Calculated properties

CuAu-ordered GaAs0.5P0.5 by r2SCAN (remark: signs depend on the cell's orientation) => bare electronic contribution to r51 -2.43 pm/V, bare electronic contribution to r13 -2.44 pm/V
CsSmSiS4 [P212121] by r2SCAN and r2SCAN+rVV10 (remark: signs depend on the cell's orientation) => bare electronic contribution to r52 0.16 pm/V, bare electronic contribution to r41 0.16 pm/V, bare electronic contribution to r63 0.13 pm/V
Y2AgAuS4 [P-6m2] by r2SCAN and r2SCAN+rVV10 (remark: signs depend on the cell's orientation) => bare electronic contribution to r22 -0.07 pm/V
Pb2ZrTiO6 [R3m] by r2SCAN (remark: signs depend on the cell's orientation) => bare electronic contribution to r33 1.76 pm/V, bare electronic contribution to r51 0.20 pm/V, bare electronic contribution to r22 -0.67 pm/V, bare electronic contribution to r13 0.18 pm/V
ordered Cd0.75Zn0.25Te [P-43m] by r2SCAN and r2SCAN+rVV10 (remark: signs depend on the cell's orientation) => bare electronic contribution to r41 -4.49 pm/V
Li8N2Te [I41md] by r2SCAN (remark: signs depend on the cell's orientation) => bare electronic contribution to r13 0.16 pm/V, bare electronic contribution to r33 -0.17 pm/V, bare electronic contribution to r51 0.16 pm/V
Zn2SnSe4 [I-4] by r2SCAN and r2SCAN+rVV10 (remark: signs depend on the cell's orientation) => bare electronic contribution to r41 3.89 pm/V, bare electronic contribution to r63 3.92 pm/V, bare electronic contribution to r51 0.66 pm/V, bare electronic contribution to r13 0.67 pm/V
Y6ZnGe2S14 [P3] by r2SCAN (remark: signs depend on the cell's orientation) => bare electronic contribution to r13 0.02 pm/V, bare electronic contribution to r51 0.02 pm/V, bare electronic contribution to r33 0.17 pm/V, bare electronic contribution to r22 0.13 pm/V, bare electronic contribution to r41 0.00 pm/V, bare electronic contribution to r11 -0.03 pm/V
Ba5P2OS [Cmc21] by r2SCAN and r2SCAN+rVV10 (remark: signs depend on the cell's orientation) => bare electronic contribution to r13 1.98 pm/V, bare electronic contribution to r51 2.07 pm/V, bare electronic contribution to r42 -0.28 pm/V, bare electronic contribution to r33 -2.73 pm/V, bare electronic contribution to r23 -0.29 pm/V
IrTaO4 [I41md] by r2SCAN (remark: signs depend on the cell's orientation) => bare electronic contribution to r33 0.92 pm/V, bare electronic contribution to r51 2.24 pm/V, bare electronic contribution to r13 2.27 pm/V
ZnScGaO4 [R3m] by r2SCAN (remark: signs depend on the cell's orientation) => bare electronic contribution to r33 0.27 pm/V, bare electronic contribution to r22 0.26 pm/V, bare electronic contribution to r51 0.04 pm/V, bare electronic contribution to r13 0.03 pm/V
half-Heusler ZrNiSn by r2SCAN (remark: signs depend on the cell's orientation) => bare electronic contribution to r41 1.99 pm/V
Au3NbTe4 [P-43m] by r2SCAN and r2SCAN+rVV10 (remark: signs depend on the cell's orientation) => bare electronic contribution to r41 -0.55 pm/V
KBa2P5O15 [Pc] by r2SCAN (remark: signs depend on the cell's orientation) => bare electronic contribution to r11 -0.26 pm/V, bare electronic contribution to r13 -0.19 pm/V, bare electronic contribution to r23 -0.14 pm/V, bare electronic contribution to r53 0.06 pm/V, bare electronic contribution to r33 0.45 pm/V, bare electronic contribution to r42 -0.14 pm/V
Cu3VTe2S2 [Cmm2] by r2SCAN (remark: signs depend on the cell's orientation) => bare electronic contribution to r33 1.70 pm/V, bare electronic contribution to r51 -1.31 pm/V, bare electronic contribution to r42 0.12 pm/V, bare electronic contribution to r13 -1.07 pm/V, bare electronic contribution to r23 0.12 pm/V
BaAg2GeS4 [I222] by r2SCAN (remark: signs depend on the cell's orientation) => bare electronic contribution to r52 1.17 pm/V, bare electronic contribution to r41 1.23 pm/V, bare electronic contribution to r63 1.05 pm/V
ullmannite-type BiIrSe by r2SCAN (remark: signs depend on the cell's orientation) => bare electronic contribution to r41 0.87 pm/V
half-Heusler TmNiSb by r2SCAN (remark: signs depend on the cell's orientation) => bare electronic contribution to r41 2.96 pm/V
YP3O9 [Cc] by r2SCAN (remark: signs depend on the cell's orientation) => bare electronic contribution to r42 -0.47 pm/V, bare electronic contribution to r23 -0.47 pm/V, bare electronic contribution to r11 -0.24 pm/V, bare electronic contribution to r33 0.18 pm/V, bare electronic contribution to r13 0.08 pm/V, bare electronic contribution to r21 0.03 pm/V
W3MoSe6S2 [P3m1] by r2SCAN and r2SCAN+rVV10 (remark: signs depend on the cell's orientation) => bare electronic contribution to r22 0.25 pm/V, bare electronic contribution to r33 0.12 pm/V, bare electronic contribution to r51 0.01 pm/V, bare electronic contribution to r13 0.00 pm/V
CaSiN2 [I-42d] by r2SCAN (remark: signs depend on the cell's orientation) => bare electronic contribution to r63 -0.98 pm/V, bare electronic contribution to r41 -1.01 pm/V
Mg4Te3Se [P-4m2] by r2SCAN and r2SCAN+rVV10 (remark: signs depend on the cell's orientation) => bare electronic contribution to r13 -1.39 pm/V, bare electronic contribution to r51 -1.39 pm/V
Ga3AlN4 [Cm] by r2SCAN (remark: signs depend on the cell's orientation) => bare electronic contribution to r11 -0.01 pm/V, bare electronic contribution to r51 -0.25 pm/V, bare electronic contribution to r21 0.14 pm/V, bare electronic contribution to r13 -0.25 pm/V, bare electronic contribution to r33 0.14 pm/V
CuBS2 [P21] by r2SCAN (remark: signs depend on the cell's orientation) => bare electronic contribution to r61 -4.46 pm/V, bare electronic contribution to r12 -4.53 pm/V, bare electronic contribution to r22 3.05 pm/V, bare electronic contribution to r43 -2.52 pm/V, bare electronic contribution to r63 1.16 pm/V, bare electronic contribution to r32 -2.16 pm/V